DFT results

According to PBE, tetragonal CaSr₂NSb (space group P4/mmm) (remark: doubtful: it includes the strain energy of another functional's geometry) has an energy of mixing from Ca3NSb and Sr3NSb in the Pm-3m structure of 14.09 meV/atom.